Computed values

Formula	Symmetry	Theory	Result
LiCaCuZn3	P-6m2	r²SCAN	spin polarisation of the current, negative for the minority spin 0.0 %; lowest plasma frequency of any direction 5.36 eV; highest plasma frequency of any direction 6.18 eV; resistivity times mean free path 11.0 10⁻¹⁶ Ω m²; resistivity times mean free path, along the best axis 8.8 10⁻¹⁶ Ω m²; resistivity times mean free path, along the worst axis 12.6 10⁻¹⁶ Ω m²
GdCr3Si2	P6/mmm	r²SCAN	volume 16.7 Å³ per atom
In2O3: In2O3 with 1 Ga, 1 O and 1 H added, and 1 In removed, in charge state +1, structure 25d553	-	PBEsol	energy from the start -0.39 eV
BaZnO2	Cmcm	r²SCAN	calculated Kane energy of the transition across the least direct gap 0.00 eV